Simulation summary

According to PET-OMAD-S (machine-learned potential), hexagonal IrTiSc (P-62m, no. 189) has a cell volume of 158.5 Å³, a number of formula units Z of 3 and a volume per atom of 17.61 Å³. At the r2SCAN meta-GGA level, trigonal Zr2PbO6 (P-31m, no. 162) shows a volume of the conventional unit cell (Z = 1) of 117.5 Å³. At the PET-OMAD-S (machine-learned potential) level, rhombohedral ZnGePAs (R3m, no. 160) shows a unit-cell volume (hexagonal axes) of 253.8 Å³ and a number of formula units Z of 3. At the r2SCAN meta-GGA level, Zn7Au2S8 (F-43m) shows a unit cell volume (68 atoms) of 1374 Å³.